{"formula": "Co7Cu", "sg": "P-6m2", "xc": "r2SCAN", "volume of the unit cell [Å³]": 86.05, "number of atoms in the cell": 8}
{"formula": "MgRb2SiS4", "sg": "Fddd", "xc": "r2SCAN+rVV10", "volume of the unit cell (Z = 8) [Å³]": 1811}
{"formula": "TiZn2Se2S2", "sg": "Fmm2", "xc": "r2SCAN", "volume of the unit cell [Å³]": 656.6, "number of atoms in the cell": 28}
{"formula": "AuCo3Sn4", "sg": "C2/m", "xc": "PET-OMat-S (machine-learned potential)", "volume of the unit cell (Z = 2) [Å³]": 296.6}
{"formula": "BiSnSbSe4", "sg": "R3m", "xc": "LDA", "volume of the unit cell (hexagonal axes) [Å³]": 549.6, "number of atoms in the cell": 21}
{"formula": "SnSr4BaS6", "sg": "C2/m", "xc": "PET-MAD-S 1.6 (machine-learned potential)", "volume of the unit cell [Å³]": 673.4, "number of atoms in the cell": 24}
{"formula": "La2CoAg", "sg": "P21/m", "xc": "PBEsol", "volume of the unit cell (Z = 2) [Å³]": 192.7}
{"formula": "AlMgLaS4", "sg": "Ama2", "xc": "PBEsol", "volume of the unit cell (Z = 4) [Å³]": 619.4, "volume per atom [Å³]": 22.12}
{"formula": "SnSi2Ge2", "sg": "Cm", "xc": "PBEsol", "volume of the unit cell (20 atoms) [Å³]": 472.9, "volume per atom [Å³]": 23.65}
{"formula": "BAlAsSb", "sg": "R3m", "xc": "MACE-MPA-0 (machine-learned potential)", "volume of the unit cell (hexagonal axes, 12 atoms) [Å³]": 252.0}
{"formula": "LaSb2 (lanthanum diantimonide)", "sg": "P4/nmm", "xc": "r2SCAN", "remark": "doubtful: it relaxed to a cell whose proportions differ from the given one's by over 8%", "volume of the unit cell (6 atoms) [Å³]": 186.9, "volume per atom [Å³]": 31.14}
{"formula": "Pb4HgS3Se2", "sg": "I4mm", "xc": "r2SCAN+SOC", "volume of the unit cell (20 atoms) [Å³]": 533.5}
{"formula": "SnGeSe4", "sg": "P2/m", "xc": "PBE+D3(BJ)", "volume of the unit cell [Å³]": 142.7, "number of formula units Z": 1, "volume per atom [Å³]": 23.78}
{"formula": "Be3BaKP3", "sg": "P4/nmm", "xc": "r2SCAN+rVV10", "volume of the unit cell (16 atoms) [Å³]": 294.4}
{"formula": "KNd2CuS4", "sg": "Cmcm", "xc": "r2SCAN", "volume of the unit cell (Z = 4) [Å³]": 790.1, "volume per atom [Å³]": 24.69}
{"formula": "TaSi", "sg": "P-6m2", "xc": "HSE06", "volume of the unit cell (Z = 1) [Å³]": 31.58}